r²SCAN run on tetragonal Cu1 Rh1 Ti6 (I4/mmm) finished: unit cell volume (16 atoms) = 252.1 Å³, volume per atom = 15.76 Å³
r2SCAN+rVV10 run on triclinic Bi1 In2 O5 (P1) finished: unit cell volume = 216.3 Å³, number of atoms in the cell = 16
HSE run on Ba2ZnWO6 (Fm-3m) finished: unit cell volume (Z = 4) = 536.0 Å³, volume per atom = 13.40 Å³
r2SCAN+rVV10 run on rock-salt BaS (Fm-3m) finished: unit cell volume = 261.5 Å³, number of formula units Z = 4
GGA-PBEsol run on Cd6Se3Te2S (Cm) finished: unit cell volume = 707.5 Å³, number of atoms in the cell = 24
HSE run on chalcopyrite CuGaSe2 (I-42d) finished: unit cell volume = 354.5 Å³, number of atoms in the cell = 16
r²SCAN run on rhombohedral perovskite LaAlO3 finished: unit cell volume (hexagonal axes, 30 atoms) = 326.4 Å³
PET-MAD-S 1.6+D3(BJ) (machine-learned potential) run on rock salt AgBr finished: unit cell volume (Z = 4) = 189.8 Å³
r2SCAN+rVV10 run on trigonal Cl2 O1 Sc2 (P-3m1) finished: unit cell volume (Z = 1) = 85.00 Å³
r2SCAN+rVV10 run on rhombohedral Ga1 Sb1 (R-3m) finished: unit cell volume (hexagonal axes, 12 atoms) = 343.9 Å³, volume per atom = 28.66 Å³
r²SCAN run on Ba4Ir5Cd (C2/m) finished: unit cell volume (Z = 2) = 509.4 Å³
r2SCAN+rVV10 run on MgNi2 (Fd-3m) finished: unit cell volume = 303.8 Å³, number of formula units Z = 8